Calculated properties

DFT (r2SCAN) gives BaWO4 [I41/amd] a density-of-states mass of conduction electrons of 1.0 m₀, a conduction band effective density of states Nc at 300 K of 2.6e+19 cm⁻³, a gap to the next-higher conduction band of 0.55 eV, a hole mass of 4.0 m₀, a DOS effective mass m*_DOS (holes) of 13 m₀ and a NV (300 K) of 1.2e+21 cm⁻³.

DFT (r2SCAN) predicts that the Mössbauer signal from 119Sn nuclei in La2Ni4GaSn3 [P-4m2] has a ⟨δ⟩ relative to CaSnO3 or SnO2 of 1.71 mm/s.

DFT (r2SCAN) gives CdInPSe [R3m] (uniaxial strain ε = -1.5% along [0001]) an a of 4.247 Å, a c-axis lattice parameter of 20.74 Å, a ρ_calc of 5.184 g/cm³, a mean nearest-neighbour (NN) spacing of 2.563 Å, a shortest P–X distance (X in the first shell) of 2.527 Å and a distance from P to its farthest first-shell neighbor of 2.557 Å.

DFT (PBEsol) gives Pt2Mo-type VNi2 [Immm] a θD from the mean sound velocity of 512.2 K.